First-principles data

When amorphous In14Sn8Se78 is calculated with r2SCAN+rVV10 (remark: a learned potential made the glass), the harmonic heat capacity (100 K) is 0.211 J/(g K), the harmonic heat capacity (150 K) is 0.246 J/(g K), the harmonic heat capacity (200 K) is 0.262 J/(g K), the harmonic heat capacity (250 K) is 0.270 J/(g K), the harmonic heat capacity (300 K) is 0.275 J/(g K) and the harmonic heat capacity (400 K) is 0.280 J/(g K).